Simulation summary

formula	symmetry	system	method	result
orthorhombic HfScNi₄Si₄	Cmmm	-	PET-OMAD-S (machine-learned potential)	mean linear thermal expansion coefficient at 300 K 10.71 10⁻⁶/K; mean Grüneisen parameter at 300 K 1.906; heat capacity at constant pressure at 300 K 221.6 J/(mol K); entropy at 298.15 K 253.5 J/(mol K)
cubic RuPt₃	Pm-3m	-	PBEsol+DMFT	electronic heat capacity coefficient γ 17.080 mJ/(mol K²)
CaCo2Si2	I4/mmm	-	PBEsol+DMFT	electronic heat capacity coefficient γ 5.535 mJ/(mol K²)
monoclinic Ir₂ZnAl₈	C2/m	-	r2SCAN	energy above hull 41 meV/atom; cohesive energy 4.55 eV/atom; states at Fermi level 0.22 per eV per atom; unenhanced Sommerfeld coefficient 5.7 mJ/(mol K²); density 6.55 g/cm³; formation energy with spin-orbit coupling -0.499 eV/atom
Y2ScGe2	P4/mbm	-	r2SCAN	energy above hull 36 meV/atom; cohesive energy 4.93 eV/atom; states at Fermi level 0.61 per eV per atom; unenhanced Sommerfeld coefficient 7.20 mJ/(mol K²); density 5.33 g/cm³
BiCoRhO6	P312	-	r2SCAN+U	energy above hull 67 meV/atom; states at Fermi level 0.36 per eV per atom; unenhanced Sommerfeld coefficient 7.56 mJ/(mol K²); density 7.63 g/cm³; formation energy with spin-orbit coupling -0.976 eV/atom
orthorhombic Cr₅Fe₃	Cmmm	-	r2SCAN	energy above hull 170 meV/atom; cohesive energy 3.76 eV/atom; states at Fermi level 0.39 per eV per atom; unenhanced Sommerfeld coefficient 7.36 mJ/(mol K²); density 7.04 g/cm³
orthorhombic Sc₄AgS₂	Cmcm	-	r2SCAN	energy above hull 7 meV/atom; cohesive energy 4.86 eV/atom; states at Fermi level 0.48 per eV per atom; unenhanced Sommerfeld coefficient 7.98 mJ/(mol K²); density 4.19 g/cm³
tetragonal VMnB₄	I-4m2	-	r2SCAN	energy above hull 72 meV/atom; cohesive energy 5.94 eV/atom; states at Fermi level 0.38 per eV per atom; unenhanced Sommerfeld coefficient 5.40 mJ/(mol K²); density 5.27 g/cm³
orthorhombic C₅H₉N₂O₈Tm	C222₁	-	r2SCAN+rVV10	isochoric heat capacity (50 K) 75 J/(mol K); isochoric heat capacity (100 K) 165 J/(mol K); isochoric heat capacity (200 K) 248 J/(mol K); isochoric heat capacity (298 K) 298 J/(mol K); isochoric heat capacity (600 K) 415 J/(mol K); isochoric heat capacity (1000 K) 503 J/(mol K)
W2TiS2Se4	P3m1	-	PBEsol+DMFT	electronic heat capacity coefficient γ 3.744 mJ/(mol K²)
orthorhombic PtIrNi₂Al₄	Pmm2	-	PBEsol+DMFT	electronic heat capacity coefficient γ 6.264 mJ/(mol K²)
monoclinic Ti₆Mn₆Fe₃Ga₂Si	C2/m	double counting: fixed, bands: pbesol, kelvin: 600	PBEsol+DMFT at 600 K with a fixed double counting	magnetic ions' share of the states at the poorer edge of the gap by DMFT, taken as 0 if there is no gap or a wide band sets it 0.00 %; electronic heat capacity coefficient by DMFT 209 mJ/(mol K²)
Ba5Ge4	C2/m	-	r2SCAN	energy above hull 34 meV/atom; cohesive energy 3.51 eV/atom; states at Fermi level 0.19 per eV per atom; unenhanced Sommerfeld coefficient 4.05 mJ/(mol K²); density 5.17 g/cm³
trigonal HfTa₃C₂	P-3m1	-	r2SCAN, quasi-harmonic to first order, at constant pressure, with the electrons' part, if any	heat capacity at constant pressure at 300 K by r2SCAN 123.0 J/(mol K)
tetragonal Zr₃MoRh₂	P4/mmm	-	PBEsol+DMFT	electronic heat capacity coefficient γ 9.624 mJ/(mol K²)